[LAK] YAgS2 in C2/m: unit cell volume = 394.9 Å³, number of formula units Z = 4
[MACE-MPA-0+D3(BJ) (machine-learned potential)] Li₂InBS₄ in I4̄: unit cell volume (16 atoms) = 293.8 Å³
[PBEsol] alpha-quartz germanium oxide in P3₁21: unit cell volume = 122.6 Å³, number of formula units Z = 3
[HSE06] Ag2BiSbSe4 in Imma: unit cell volume (32 atoms) = 782.2 Å³
[PET-MAD-S 1.6 (machine-learned potential)] herzenbergite (tin(II) sulfide): unit cell volume (Z = 4) = 202.7 Å³
[PBEsol] delafossite copper scandium oxide in R3̄m: unit cell volume (hexagonal axes) = 151.3 Å³, number of atoms in the cell = 12
[GFN1-xTB (tight binding)] GaAl₃P₃As in P3m1: unit cell volume = 173.5 Å³, number of formula units Z = 1
[PBE] PdCuNiSn in F4̄3m: unit cell volume (16 atoms) = 237.3 Å³
[PET-MAD-S 1.6 (machine-learned potential)] PbSnS₂ in Cm: unit cell volume = 622.2 Å³, number of atoms in the cell = 24, volume per atom = 25.93 Å³
[r2SCAN] Mn2PdGa in P4/nmm: unit cell volume (Z = 2) = 116.1 Å³, volume per atom = 14.51 Å³
[r2SCAN] K₃CuO₂ in P4₂/mnm: unit cell volume (Z = 2) = 251.4 Å³
[rMS-RPBEl] MgHg₃Se₃Te in Pmm2: unit cell volume = 245.9 Å³, number of formula units Z = 1